crystal  symmetry  case  method  remark  result
HfNbCN  P4/mmm  -  PBEsol+DMFT  -  largest lasting moment of a d shell in the paramagnet 0.075 μB; largest instantaneous moment of a d shell 1.645 μB; mass enhancement of the quasiparticles 1.065
Ta4RhFe3  P4/mmm  -  PBEsol+DMFT  -  largest lasting moment of a d shell in the paramagnet 1.024 μB; largest instantaneous moment of a d shell 1.924 μB; mass enhancement of the quasiparticles 2.260
Ni2MnFe  P4/mmm  1 + 1 superlattice  PBEsol+DMFT  not the ground state  largest lasting moment of a d shell in the paramagnet 2.756 μB; largest instantaneous moment of a d shell 3.158 μB
Pd2Co3Pt2Ni  I-4m2  -  PBEsol+DMFT  -  largest lasting moment of a d shell in the paramagnet 1.692 μB; largest instantaneous moment of a d shell 1.932 μB
CaPdPtGa2  I-4m2  -  PBEsol+DMFT  -  largest lasting moment of a d shell in the paramagnet 0.025 μB; largest instantaneous moment of a d shell 0.708 μB; mass enhancement of the quasiparticles 1.006
TiPt2In  P4/mmm  on the lattice of ScPt2In  PBEsol+DMFT  -  largest lasting moment of a d shell in the paramagnet 0.200 μB; largest instantaneous moment of a d shell 1.565 μB; mass enhancement of the quasiparticles 1.143
Ni6BSn2  Fm-3m  -  PBEsol+DMFT  -  largest lasting moment of a d shell in the paramagnet 0.064 μB; largest instantaneous moment of a d shell 0.988 μB; mass enhancement of the quasiparticles 1.299
Mg2Cr2O7(110) slab  C2/m  14.8 Å film  PBEsol+DMFT  -  largest lasting moment of a d shell in the paramagnet 1.864 μB; largest instantaneous moment of a d shell 2.291 μB
Zn2SiO4  I-42d  Cu substituting for Si, 1 in 4  PBEsol+DMFT  -  largest lasting moment of a d shell in the paramagnet 0.664 μB; largest instantaneous moment of a d shell 1.036 μB
FeNi6  R-3  -  PBEsol+DMFT  -  largest lasting moment of a d shell in the paramagnet 2.541 μB; largest instantaneous moment of a d shell 2.765 μB
CoPtPdNi5  P4/mmm  -  PBEsol+DMFT  -  largest lasting moment of a d shell in the paramagnet 1.567 μB; largest instantaneous moment of a d shell 1.861 μB
Fe2PdAl3  P-3m1  -  PBEsol+DMFT  -  largest lasting moment of a d shell in the paramagnet 0.298 μB; largest instantaneous moment of a d shell 1.648 μB; mass enhancement of the quasiparticles 1.461
1T-VS2  P-3m1  +1.12% shear strain between [11-20] and [0001]  PBEsol+DMFT  -  largest lasting moment of a d shell in the paramagnet 0.454 μB; largest instantaneous moment of a d shell 1.835 μB; mass enhancement of the quasiparticles 1.441
Nb2Al  I4/mcm  -  PBEsol+DMFT  -  largest lasting moment of a d shell in the paramagnet 0.101 μB; largest instantaneous moment of a d shell 1.762 μB; mass enhancement of the quasiparticles 1.124
MoCo2Al  Fm-3m  -  PBEsol+DMFT  -  largest lasting moment of a d shell in the paramagnet 0.657 μB; largest instantaneous moment of a d shell 1.771 μB; mass enhancement of the quasiparticles 2.065
ordered Ta0.25Nb0.75Fe3  Im-3m  -  PBEsol+DMFT  -  largest lasting moment of a d shell in the paramagnet 0.751 μB; largest instantaneous moment of a d shell 1.904 μB; mass enhancement of the quasiparticles 2.096